Task: estimate the DFT-HSE06 result for SrCaZn4Bi4 in C2/m, No. 12.
Answer: V/N 28.6 A^3/atom

Q: What does DFT-r2SCAN give for TmNiSb in F-43m, No. 216 (remark: signs depend on the cell's orientation)?
A: The second-order nonlinear coefficient d14 is -202 pm/V.

Task: estimate the DFT-r2SCAN result for VRh6Ge in P4/mmm, No. 123.
Answer: unscreened plasma frequency 4.73 eV, √⟨v_F²⟩ 4.43 ×10⁵ m/s, electrical resistivity times electron MFP 10.2 ×10⁻¹⁶ Ω m², smallest intraband plasma frequency 4.71 eV, maximum plasma energy ħω_p 4.78 eV and resistivity scaling figure of merit ρλ for the best axis 9.78 ×10⁻¹⁶ Ω m²

Task: estimate the DFT-r2SCAN result for amorphous Ge27Te31S22Se20 (remark: a learned potential made the glass).
Answer: εs 11.614

Q: What does DFT-HSE06 give for Ca3Ga4O9 in Cmm2?
A: The total magnetic moment per atom is 0.00 μB/atom.

Task: estimate the DFT-r2SCAN result for Pd2In3 in P-3m1, No. 164.
Answer: electrical resistivity along the a axis at 300 K 7.8 μΩ·cm and c-axis resistivity at 300 K 12 μΩ·cm

Task: estimate the DFT-HSE06 result for the (111) surface of SrCa5O6 in C2/m (ending in Ca2O2 over Ca2O2, from the bulk band edges).
Answer: surface ionization potential (IP) 5.11 eV

Q: What does r2SCAN+rVV10 give for SbP2 in C2/m, No. 12?
A: The real part of the relative permittivity at 633 nm is 11 and the ε2 at 633 nm is 9.9.

Task: estimate the SevenNet-0 (machine-learned potential) result for Ba2N2H in C2/c.
Answer: minimum optical phonon frequency ω_min at the Γ point (imaginary modes negative) 62.93 cm-1

Task: estimate the DFT-r2SCAN result for TiGa2Al in I-4m2.
Answer: 3p-projected electron count per Al site in the occupied bands 2.1 and occupied Al 3p band center relative to the Fermi level -3.92 eV

In experiments on CaO2 (I4/mmm), the density is 3.23 g/cm³.
Q: What does DFT-r2SCAN give for calcium peroxide in Pa-3, No. 205?
A: The mass density is 3.02 g/cm3 and the E_coh per atom is 4.68 eV per atom.

Task: estimate the DFT-r2SCAN result for CaCoRuB2 in I-4m2, No. 119.
Answer: average interband ε₂ between 800 and 2500 nm 8.9